DFT results

## GeTa(PO4)3 (space group R3c)
DFT (r2SCAN) results
ab-plane hole mass: 2.6 m0
hole effective mass along c: 5.7 m0

## CaPd₄Sc₂Zn (space group R3̄m)
DFT (r2SCAN) results
bulk elastic modulus: 66 GPa

## CuPTe₃ (space group P4₂/mnm), -0.75% (001) biaxial strain
hybrid DFT (HSE06) results
calculated VBM–CBM gap: 0.00 eV

## LiO8 (space group P-1)
BEEF-vdW results
formation energy from the elements: -0.30 eV/atom

## cubic potassium zinc fluoride (110)/cubic gallium arsenide (110) interface
r²SCAN+rVV10 with HSE06 band edges results
Ev(KZnF₃) - Ev(GaAs): -5.03 eV
Ec(KZnF₃) - Ec(GaAs): 0.0399 eV

## Be₂F₈GaNa (space group C2/m)
hybrid DFT (HSE06) results
calculated Eg^dir: 8.13 eV
calculated band gap with SOC: 8.09 eV

## Ge₃O₄ (space group P4₂/mbc), vacant O site (Va(O)), 8g site at (0.33, 0.83, 0.25)
DD-RSH-CAM results
remark: further charges may be stable
ε(-1/-2) − Ev: 2.69 eV
Ec − ε(-1/-2): 1.18 eV

## CaGeSiO5 (space group C2/c)
DFT (r2SCAN) results
11 component of the elastic stiffness tensor in Voigt notation: 239 GPa
12 component of the elastic stiffness tensor in Voigt notation: 87.2 GPa
13 component of the elastic stiffness tensor in Voigt notation: 78.2 GPa
22 component of the elastic stiffness tensor in Voigt notation: 371 GPa
23 component of the elastic stiffness tensor in Voigt notation: 105 GPa
33 component of the elastic stiffness tensor in Voigt notation: 307 GPa

## Co₄Sb₁₂Sn (space group Im3̄)
DFT (r2SCAN) results
11 component of the elastic stiffness tensor in Voigt notation: 190 GPa
12 component of the elastic stiffness tensor in Voigt notation: 41.6 GPa
44 component of the elastic stiffness tensor in Voigt notation: 42.9 GPa

## F₄SnSr (space group P4/mmm)
DFT (r2SCAN) results
electric field gradient Vzz at F: 1.70 ×10²¹ V/m²
asymmetry parameter of the electric field gradient at F: 0.88

## SrLaCuSeS2 (space group Cmcm)
r²SCAN + spin-orbit coupling results
SO split-off energy: 0.055 eV
spin splitting of the valence band: 0.00 meV
linear-in-k valence-band spin-splitting parameter: 0.00 eV Å
spin-splitting energy ΔE (CB): 0.00 meV
conduction-band spin-splitting coefficient α: 0.00 eV Å

## V6CrGe (space group Amm2)
DFT (r2SCAN) results
orbital-resolved DOS at EF for V 3d (eV⁻¹ per V atom): 0.97
orbital-resolved DOS at EF for Cr 3d (eV⁻¹ per Cr atom): 0.92
orbital-resolved DOS at EF for Ge 4s (eV⁻¹ per Ge atom): 0.036
orbital-resolved DOS at EF for Ge 4p (eV⁻¹ per Ge atom): 0.18

## B₁₂BrCs₃H₁₂ (space group R3̄m), electron carriers
HSE06 + spin-orbit coupling results
maximum PF/τ at 300 K: 4.2 ×10¹⁰ W/(m K² s)
maximum PF/τ at 600 K: 15 ×10¹⁰ W/(m K² s)
maximum PF/τ at 900 K: 28 ×10¹⁰ W/(m K² s)

## Ca6Bi2ON (space group Fm-3m)
DFT (r2SCAN) results
electric field gradient Vzz at N: 0.00 ×10²¹ V/m²

## C₃H₁₀N₂O₃ (space group P2₁/c)
r²SCAN+rVV10 results
formation energy from the elements: -0.60 eV/atom

## Zr2FeZn (space group Fm-3m)
DFT (r2SCAN) results
bulk elastic modulus: 115 GPa

## PScSe₄ (space group P1̄), holes
r²SCAN + spin-orbit coupling results
remark: The undoped crystal's own electrons and holes change the coefficient by 10 μV/K or more up to 10¹⁸ per cm³ at 900 K, and the second set's often at heavier doping and lower temperature too. Those values hang on the gap, and on giving electrons and holes the same relaxation time. r2SCAN usually makes a gap too narrow. HSE06 gives these bands a gap of 1.72 eV
S (600 K, doping 1e+18 cm⁻³): 689 μV/K
S (600 K, doping 1e+19 cm⁻³): 491 μV/K
S (600 K, doping 1e+20 cm⁻³): 294 μV/K
S (600 K, doping 1e+21 cm⁻³): 108 μV/K

## Ag₂SSc₂Se₃ (space group C2)
HISS results
Hill-averaged shear modulus GH: 10.14 GPa
Hill-averaged Young's modulus: 28.53 GPa
maximum zone-centre phonon frequency ω_max of the modelled cell: 351.5 cm^-1
Hill-averaged Poisson ratio: 0.407
longitudinal wave speed cL in a polycrystal: 3.823 km s⁻¹
vt (polycrystal): 1.513 km s⁻¹

## L12 CoNi₃
DFT (LDA) results
density of states within about 0.4 eV of the Fermi energy: 1.472 states/eV per atom
degree of spin polarisation around EF: -68.17 %
largest atomic spin magnetic moment: 1.636 μB
experimental value: CoNi3 (Fm-3m): ordered moment = 1.9 μB (for Co, neutron diffraction)

## Ca2Cu3ZnSi4 (space group P-4m2)
DFT (r2SCAN) results
plasma energy ħω_p: 5.08 eV
rms band velocity at the Fermi level: 7.29 ×10⁵ m/s
resistivity–mean free path product (ρλ): 14.4 ×10⁻¹⁶ Ω m²
minimum unscreened plasma frequency: 4.01 eV
largest principal plasma frequency: 5.53 eV
resistivity–mean free path product along the best axis: 12.4 ×10⁻¹⁶ Ω m²

## Al₄Co₅Fe (space group P4/mmm)
PBEsol+DMFT results
highest long-lived on-site d-electron moment in the paramagnetic (PM) phase: 2.512 μB
maximum short-time (τ = 0) d-shell moment: 2.740 μB

## Ag₂BeS₄Si (space group I4̄)
GW (G0W0 from r²SCAN) results
calculated VBM–CBM gap: 3.57 eV

## Nb₃Ta₃Ti (space group P2₁/m)
DFT (r2SCAN) results
reflectance at 450 nm: 49 %
reflectance at 550 nm: 46 %
reflectance at 633 nm: 52 %
reflectance at 650 nm: 57 %

## GePt₂Rh (space group P4/mmm)
DFT (r2SCAN) results
V/N: 14.7 A^3/atom

## CoFeMn₂ (space group F4̄3m)
DFT (r2SCAN) results
bare Drude plasma energy: 4.78 eV
lowest plasmon energy: 15.02 eV
opaque-surface solar absorptance α_sol: 44 %
visible light transmission (VLT) through a 10 nm film: 17 %
mean imaginary part of the interband dielectric function from 800 to 2500 nm: 22

## C₂₄H₂₈Nd₂O₂₆ (space group P1̄)
r²SCAN+rVV10 results
remark: 4f levels left out
∂Eg/∂p: -39.7 meV/GPa
calculated V(dE_g/dV): 0.92 eV
calculated volume deformation potential of the minimum direct band gap: 0.70 eV
incompressibility K: 23.3 GPa

## Fe5Ni3 (space group Fmmm)
r²SCAN + spin-orbit coupling results
magnetocrystalline anisotropy K: 0.74 MJ/m³
E_MAE: 0.053 meV per magnetic atom
anisotropy field Ba: 0.90 T
magnetic hardness parameter κ: 0.47
theoretical maximum energy product: 833 kJ/m³
net spin magnetization: 2.06 T
experimental value: Fe0.625Ni0.375 (alloy): saturation moment per atom = 1.914 μB (2 K, mean moment, mainly fcc)

## NbSCl (space group Pnnm)
HSE06+D3 results
calculated Eg^dir: 1.63 eV
calculated band gap with SOC: 1.17 eV
ρ: 4.86 g/cc
formation energy ΔEcp relative to the most competing phases: 71 meV atom⁻¹

## Bi₄Nb₁₀O₃₆TcW (space group P1̄)
DFT (r2SCAN) results
ρ: 6.53 g/cc
formation energy ΔEcp relative to the most competing phases: 21 meV atom⁻¹
cohesive energy (E_coh): 6.14 eV/atom

## RuPdNi2 (space group P4/mmm)
r²SCAN-L results
remark: doubtful: a missing or small moment may come from starting with too little spin, or none
density of states within about 0.2 eV of the Fermi energy: 1.794 states/eV per atom
average vF: 2.527 10⁵ m/s

## CoFe₂Ni₄W (space group P4/mmm), 1:1 superlattice
GAM results
formation energy from the elements: 0.07 eV/atom

## CoFe₂Ni₈ (space group C2/m)
DFT (r2SCAN) results
d(log moment)/d(log volume): 0.56
incompressibility K: 211 GPa